First-principles data

PBEsol gives LaCoPtAs<sub>2</sub> in I-4m2 a unit cell volume of 182.8 Å³ and a number of atoms in the cell of 10.
r2SCAN gives germanium nitride in I-43d a unit cell volume of 317.2 Å³ and a number of formula units Z of 4.
PBEsol predicts that Pb<sub>4</sub>SeTe<sub>3</sub> in R-3m has a unit cell volume (hexagonal axes) of 770.1 Å³, a number of formula units Z of 3 and a volume per atom of 32.09 Å³.
PBE predicts that wurtzite MgTe in P63mc has a unit cell volume of 137.7 Å³ and a number of atoms in the cell of 4.
HSE06 predicts that CuGaSnTe4 in I-4 has a unit cell volume (Z = 2) of 443.4 Å³ and a volume per atom of 31.67 Å³.
r2SCAN+U gives brannerite-type cobalt metavanadate a unit cell volume (18 atoms) of 200.9 Å³ and a volume per atom of 11.16 Å³.
r2SCAN predicts that Zn<sub>2</sub>ZrO<sub>4</sub> in P4<sub>3</sub>22 has a unit cell volume of 331.0 Å³ and a number of atoms in the cell of 28.
PBE predicts that 2H-Si<sub>0.5</sub>Ge<sub>0.5</sub> has a unit cell volume (4 atoms) of 88.36 Å³.
PBE gives W4Ti in I4/m a unit cell volume (Z = 2) of 160.6 Å³ and a volume per atom of 16.06 Å³.
r2SCAN gives Ti<sub>2</sub>VO<sub>5</sub> in Cmcm a unit cell volume of 366.4 Å³ and a number of formula units Z of 4.
PBE gives LaIrGe3 in I4mm a unit cell volume (10 atoms) of 203.5 Å³.
HSE06 gives CdBe<sub>2</sub>S<sub>3</sub> in Cmc2<sub>1</sub> a unit cell volume of 414.0 Å³, a number of atoms in the cell of 24 and a volume per atom of 17.25 Å³.